formula & space group & theory & result \\
\hline
Li$_2$PrCoH$_8$ & P$\bar{3}$m1 & r2SCAN meta-GGA & mean Bader charge (Li) 0.88 e; mean Bader charge (Pr) 1.98 e; mean Bader charge (Co) 0.25 e; mean Bader charge (H) -0.50 e \\
Ti$_4$Al$_2$Sb & P4/nmm & r2SCAN meta-GGA & volume 17.3 Å³/atom \\
La$_3$Pt$_4$Ge$_2$Si$_2$ & Immm & r2SCAN meta-GGA & bulk modulus 119 GPa \\
Mg5MnAu6 & Immm & r2SCAN meta-GGA & states at Fermi level with spin-orbit coupling 0.29 per eV per atom \\